{"compound": "Ba8In2P", "space_group": "C2/m", "method": "r2SCAN meta-GGA", "average Bader volume per Ba atom [Å3]": 49.8, "average Bader volume per In atom [Å3]": 68.6, "average Bader volume per P atom [Å3]": 44.6}
{"compound": "(ClO2)SbF6", "space_group": "P2/c", "method": "r2SCAN+rVV10", "shear modulus μ [GPa]": 11.5, "modulus of elasticity [GPa]": 29.1, "Poisson's coefficient ν": 0.26, "density [g/cm3]": 3.62, "bulk modulus B [GPa]": 18.5, "elastic anisotropy index Aᵁ": 1.0}
{"compound": "Ra2GdPaO6", "space_group": "Fm-3m", "method": "r2SCAN meta-GGA", "saturation magnetization [T]": 0.46}
{"compound": "Sc3CoPt2", "space_group": "Cmmm", "method": "r2SCAN meta-GGA", "magnetic moment per atom [μB/atom]": 0.18}
{"compound": "Mg4Pd2Ag3", "space_group": "P-3m1", "system": "(10-10) surface, 7.8 Å film", "method": "r2SCAN meta-GGA", "remark": "doubtful", "density of electronic states g(E) within roughly 0.2 eV on either side of the Fermi level [states/eV per atom]": 0.344}
{"compound": "BaPdO3", "space_group": "P63mc", "method": "r2SCAN meta-GGA", "∂Eg/∂p [meV/GPa]": -18.5, "calculated volume deformation potential of the band gap aV [eV]": 1.28, "calculated hydrostatic deformation potential of the lowest direct gap (dE/d ln V) [eV]": -0.52, "bulk modulus B [GPa]": 68.9}
{"compound": "Pnma BaBr2(100) on P21 HfZrO4(001) [ferroelectric hafnia (100)]", "method": "r2SCAN+rVV10", "interfacial work of separation [J/m^2]": 0.650, "shortest nearest-neighbour distance across the interface [angstrom]": 2.73, "interfacial dipole energy [eV]": 0.114}
{"compound": "ZrPt2Ag", "space_group": "I4/mmm", "method": "r2SCAN meta-GGA", "R at λ = 450 nm [%]": 56, "R at λ = 550 nm [%]": 54, "R at λ = 633 nm [%]": 53, "R at λ = 650 nm [%]": 53}
{"compound": "CaEu(CN2)Br2", "space_group": "Cm", "method": "r2SCAN meta-GGA", "DOS effective mass md* of the conduction band [m0]": 1.8, "effective conduction band density of states (300 K) [per cm³]": 5.9e+19, "ΔE to next CB (same spin) [eV]": 0.12, "separation between the spin-up and spin-down conduction band minima [eV]": 0.27, "hole DOS mass mdh [m0]": 18, "hole effective density of states (Nv) at 300 K [per cm³]": 2e+21}
{"compound": "C16H32In2N4", "space_group": "P-1", "method": "HSE06 hybrid DFT", "calculated VBM–CBM gap [eV]": 5.14}
{"compound": "La2Mg3Pd2", "space_group": "C2/m", "method": "r2SCAN meta-GGA", "incompressibility [GPa]": 59}
{"compound": "AlSb/InxGa1−xSb (x = 0.375) interface, (001) orientation, at the in-plane lattice constant of Al0.3125Ga0.6875Sb", "method": "HSE06 + SOC", "CBO (In0.375Ga0.625Sb relative to AlSb) [eV]": -0.592, "VBO (AlSb relative to In0.375Ga0.625Sb) [eV]": -0.562, "calculated band gap of AlSb [eV]": 1.483, "calculated band gap of In0.375Ga0.625Sb [eV]": 0.328}
{"compound": "2H-MoSe2", "space_group": "P63/mmc", "method": "r2SCAN+rVV10", "temperature derivative of thermal pressure in the a direction at 300 K [MPa/K]": 1.7, "∂Pb/∂T at constant strain at 300 K [MPa/K]": 1.7, "compressive thermal stress along c per unit temperature rise in a fixed cell at 300 K [MPa/K]": 0.47}
{"compound": "YCo4Al", "space_group": "P-6m2", "method": "r2SCAN meta-GGA", "formation energy [eV per atom]": -0.19}
{"compound": "YCo3Cu2", "space_group": "P6/mmm", "system": "Ir incorporated on the Co sublattice, 1/18 substitution", "method": "HSE06 hybrid DFT", "density of electronic states g(E) within roughly 0.4 eV on either side of the Fermi level [states/eV per atom]": 0.284, "spin polarisation near the Fermi level [%]": 9.39, "net spin magnetic moment per cell [Bohr magnetons]": 26.55, "largest local magnetic moment (spin contribution) [Bohr magnetons]": 2.007}
{"compound": "Y2Mn3Si5", "space_group": "Cm", "method": "r2SCAN meta-GGA", "shortest Mn–Si bond length [angstrom]": 2.33, "shortest Y–Si bond length [angstrom]": 2.90}
{"compound": "Ta2Rh2GaSb", "space_group": "I-42d", "method": "r2SCAN + SOC", "remark": "The undoped crystal's own electrons and holes change the coefficient by 10 μV/K or more up to 10¹⁹ per cm³ at 900 K, and the second set's often at heavier doping and lower temperature too. Those values, of which some even have their sign reversed, hang on the gap, and on giving electrons and holes the same relaxation time. HSE06 gives these bands a gap of 1.27 eV", "Seebeck tensor component Saa at 600 K without doping [μV K⁻¹]": -436, "Seebeck tensor component Saa at 900 K without doping [μV K⁻¹]": -375, "Seebeck coefficient along c at zero doping and T = 600 K [μV K⁻¹]": -545, "Seebeck coefficient along c at zero doping and T = 900 K [μV K⁻¹]": -398}
{"compound": "TaW2Ru", "space_group": "Fm-3m", "method": "OFR2", "density of electronic states g(E) within roughly 0.2 eV on either side of the Fermi level [states/eV per atom]": 0.836, "average Fermi velocity [10⁵ m/s]": 3.779}
{"compound": "VRuRh6", "space_group": "P4/mmm", "system": "99Ru Mössbauer spectrum", "method": "r2SCAN meta-GGA", "Ru Mössbauer isomer shift with respect to ruthenium metal [mm/s]": -0.06, "quadrupolar coupling constant at the Ru nucleus [mm/s]": 0.08, "principal EFG component Vzz at the Ru site [×10²¹ V/m²]": 1.01, "ηQ(Ru)": 0.00}
{"compound": "Rb2Cu3NiF12", "space_group": "R-3m", "method": "HSE06 hybrid DFT", "calculated VBM–CBM gap [eV]": 0.00}
{"compound": "TiV2O4", "space_group": "Imma", "system": "start: r²SCAN+U", "method": "G₀W₀@r2SCAN+U", "energy separation between spin-up and spin-down conduction band minima from single-shot GW on r2SCAN+U [eV]": 0.21, "valence band edge spin splitting (G0W0 on r2SCAN+U) [eV]": 0.22}
{"compound": "Ti2VC2", "space_group": "C2/m", "system": "neutral C monovacancy (next to 5 Ti and 1 V), 30-atom simulation cell", "method": "HSE06 hybrid DFT", "remark": "doubtful: the average over energy may be far from the value at the Fermi level itself, and can even change the other way", "density of electronic states g(E) within roughly 0.4 eV on either side of the Fermi level [states/eV per atom]": 0.418}
{"compound": "D019 Ti3Al (20-21)/tetragonal Si3Ge (110) [diamond structure (100)]", "method": "r2SCAN+rVV10 with HSE06 band edges", "remark": "this method failed a lab check: a barrier's change between two metals on one substrate", "electron injection barrier [eV]": 0.37, "hole injection barrier [eV]": 0.46}
{"compound": "C17H14N2O2", "space_group": "P-1", "method": "HSE06 hybrid DFT", "calculated VBM–CBM gap [eV]": 3.46}
{"compound": "YPdAl4Ge2", "space_group": "R-3m", "method": "r2SCAN meta-GGA", "plasma frequency ωp [eV]": 3.76, "root mean square (RMS) electron velocity on the Fermi surface [×10⁵ m/s]": 7.32, "ρ0 × λ [×10⁻¹⁶ Ω m²]": 27.7, "minimum plasma frequency [eV]": 2.57, "largest principal plasma frequency [eV]": 4.23, "ρλ product along the best axis [×10⁻¹⁶ Ω m²]": 21.2}
{"compound": "K3BaPu2O9", "space_group": "Cm", "method": "r2SCAN meta-GGA", "formation energy [eV per atom]": -2.48}
{"compound": "ZrV2TaN4", "space_group": "P2/m", "method": "GGA-PBEsol", "remark": "doubtful: the run may have ended in a false, metastable or unconverged electronic or spin state", "lowest optical phonon frequency at Γ (imaginary shown as negative) [cm^-1]": -138.8}
{"compound": "Na2Bi4O7", "space_group": "C2/c", "method": "r2SCAN meta-GGA", "shortest Bi–O bond length [angstrom]": 2.06, "shortest Na–O bond length [angstrom]": 2.30}
{"compound": "Sn-Zn-W-O glass (cation ratio Sn:Zn:W = 48:34:18)", "method": "r2SCAN+rVV10", "remark": "a learned potential made the glass; this method failed its lab check; its conductivities tend to be low", "vibrational thermal conductivity at 100 K in the Allen–Feldman model [W/(m K)]": 0.397, "vibrational thermal conductivity at 150 K in the Allen–Feldman model [W/(m K)]": 0.519, "vibrational thermal conductivity at 200 K in the Allen–Feldman model [W/(m K)]": 0.601, "vibrational thermal conductivity at 250 K in the Allen–Feldman model [W/(m K)]": 0.657, "vibrational thermal conductivity at 400 K in the Allen–Feldman model [W/(m K)]": 0.747, "vibrational thermal conductivity at 500 K in the Allen–Feldman model [W/(m K)]": 0.775}
{"compound": "Y2MgPd", "space_group": "P4/mmm", "method": "r2SCAN meta-GGA", "bare intraband plasma frequency ħω_p [eV]": 3.96, "minimum principal-axis bare plasma energy ħω_p,min [eV]": 3.37, "lowest volume plasmon energy Ep [eV]": 11.35, "plasmonic quality factor −ε1/ε2 at 633 nm": 0.24, "total solar absorptance of an opaque surface [%]": 40, "daylight transmittance of a 10 nm film [%]": 37}
{"compound": "Pt5Zn2Al", "space_group": "Pbam", "method": "r2SCAN meta-GGA", "energy width ΔE of the hyperbolic window [eV]": 0.00, "average interband ε₂ between 800 and 2500 nm": 47}
{"compound": "Sc3PtCu2", "space_group": "P-3m1", "method": "the bands' velocities (r2SCAN, with PBEsol's spin-orbit correction)", "unscreened plasma frequency (r2SCAN, spin-orbit corrected where applicable) [eV]": 3.81}